DFT results

CuInSe<sub>2</sub>(110) on ZnSnP<sub>2</sub>(110) / HSE06 (remark: not checked against measurements) / valence band discontinuity ΔE<sub>v</sub> (positive if higher in CuInSe<sub>2</sub>): 0.10 eV / conduction band discontinuity ΔE<sub>c</sub> (positive if higher in CuInSe<sub>2</sub>): -0.88 eV
Ba<sub>3</sub>Ti<sub>3</sub>O<sub>12</sub>B<sub>2</sub> (P-62m) / DD-r2SCANH with spin-orbit coupling / DD-r2SCANH minimum direct gap minus fundamental gap: 0.44 eV
BiBa<sub>2</sub>Li<sub>2</sub>Sb (Imma), ε<sub>biax</sub> = -2% in the (001) plane / GW (G0W0@r2SCAN) / calculated energy gap: 0.67 eV
MnGdGe<sub>2</sub>O<sub>7</sub> (Cmme) / r2SCAN+U (remark: without LO-TO splitting) / highest-frequency Γ mode without LO–TO splitting: 814 cm⁻¹